Simulation summary

Calculations on V$_4$GeC$_2$P in P$\bar{6}$m2 with DFT (r2SCAN) yield a plasma energy ħω_p of 4.07 eV, an rms Fermi velocity ⟨v_F²⟩^(1/2) of 3.18 ×10⁵ m/s, a ρλ of 10.9 ×10⁻¹⁶ Ω m², a minimum plasma energy ħω_p of 3.88 eV, a highest plasma frequency ω$_p$ in any direction of 4.16 eV and a ρλ product along the best axis of 10.3 ×10⁻¹⁶ Ω m².
With GLLB-SC, we obtain for PbCdSe$_2$ in R$\bar{3}$m (ε_[0001] = +1%, uniaxial) a calculated smallest valence-to-conduction band gap at the same k-point of 1.386 eV.
With r²SCAN+U, we obtain for Sr2NiO3F in I4mm a fluorine electric field gradient (V$_{zz}$) of -0.65 ×10²¹ V/m² and a η$_Q$(F) of 0.00.
With r²SCAN+rVV10 with HSE06 band edges, we obtain for sulfur-site fluorine in titanium(IV) sulfide in R$\bar{3}$m (defect formation energy minimized over growth conditions) a formation energy with the Fermi level at midgap of 0.50 eV.
With DFT (PBEsol), we obtain for the (101) surface of Ir$_4$BeB$_3$ in I4/mcm a WF of 5.21 eV.
Calculations on TaRuFeIn in F-43m with DFT (r2SCAN) yield a longitudinal acoustic velocity (polycrystalline average) of 5.565 km s⁻¹, a polycrystalline transverse sound velocity of 3.090 km s⁻¹ and a Θ$_D$ (elastic) of 415.2 K.
Calculations on Y$_6$As$_3$P$_2$Se in C2/m with DFT (r2SCAN) yield a mean atoms-in-molecules (AIM) charge on Y of 1.83 e, a mean atoms-in-molecules (AIM) charge on As of -1.86 e, a mean atoms-in-molecules (AIM) charge on P of -1.94 e and a mean atoms-in-molecules (AIM) charge on Se of -1.49 e.
Calculations on P6422 TaSi2(10-11) on C2/m Ni3Sn4(20-1) with r²SCAN+rVV10 yield a W$_{sep}$ of 2.46 J m⁻², a closest atomic contact across the interface of 2.17 angstrom and a contact potential difference Φ(TaSi$_2$) − Φ(Ni$_3$Sn$_4$) of 0.28 eV.
With hybrid DFT (HSE06), we obtain for the hydrogen interstitial in Ba$_2$LaAg$_5$S$_6$ in C2/m a charge-state transition level (+1/-1) referenced to the VBM of 1.49 eV and a charge-state transition level (+1/-1) under the CBM of 0.76 eV.
With r²SCAN+rVV10 with HSE06 band edges, we obtain for the cubic RbBr (110)/tetragonal Dy$_2$O$_2$Te (103) heterojunction (remark: 4f levels left out) a valence band offset (RbBr relative to Dy$_2$O$_2$Te) of -2.77 eV and a conduction band offset (RbBr relative to Dy$_2$O$_2$Te) of 0.93 eV.
Calculations on Ag$_2$CuAsTe$_4$ in I$\bar{4}$ with r²SCAN+rVV10 yield a calculated energy band gap of 0.00 eV.
With DFT (r2SCAN), we obtain for Ca$_2$TaIr$_4$Ge$_3$ in P$\bar{4}$m2 a ρ × λ (worst axis) of 90.3 ×10⁻¹⁶ Ω m².
Calculations on TiW in Cmmm with DFT (r2SCAN) yield an average phonon frequency of the Ti atoms of 212 cm⁻¹ and an average phonon frequency of the W atoms of 130 cm⁻¹.
With r²SCAN with spin–orbit coupling, we obtain for NaLiTeSe$_3$ in P2$_1$/m a valence-band spin splitting of 0.00 meV, a valence-band linear Rashba/Dresselhaus spin-splitting coefficient of 0.00 eV Å, a magnitude of the conduction-band spin splitting of 0.00 meV and a conduction-band spin-splitting coefficient α of 0.00 eV Å.
With r²SCAN+DMFT at 600 K with a fixed double counting, paramagnetic, we obtain for Nb$_2$Cr$_2$Mn$_2$Ga$_3$C$_3$ in C2/c (double counting: fixed, bands: r2scan, kelvin: 600) a DMFT gap in the paramagnetic phase of 0.0 eV, a max. long-lived local moment m$_z$ (DMFT, PM phase) of 1.26 μB and a maximum root-mean-square z component of the instantaneous local moment in DMFT of 2.31 μB.
With DFT (r2SCAN), we obtain for Sm(OH)$_2$F in P2$_1$/m a density of states effective mass for electrons of 0.64 mₑ, an effective density of states for electrons at T = 300 K of 1.3e+19 cm⁻³, a CB1–CB2 separation of 1.32 eV, a hole effective mass of 2.5 mₑ, a density-of-states mass m$_d$* for holes of 3.0 mₑ and an effective valence band density of states (300 K) of 1.3e+20 cm⁻³.